Simulation summary

CuHfPdSi2 (I-4m2, #119) | DFT (r2SCAN) | energy above hull: 10 meV/atom | cohesive energy: 5.34 eV/atom | states at Fermi level: 0.26 per eV per atom | unenhanced Sommerfeld coefficient: 3.05 mJ/(mol K²) | density: 9.08 g/cm³ | formation energy with spin-orbit coupling: -0.594 eV/atom